Calculated properties

At the DFT (LDA) level, GeSi11 (R3) shows a unit-cell volume (hexagonal axes, 36 atoms) of 714.5 Å³ and a volume per atom of 19.85 Å³.
At the AM05 level, AlBN2 (P3m1) shows a unit cell volume of 32.76 Å³ and a number of formula units Z of 1.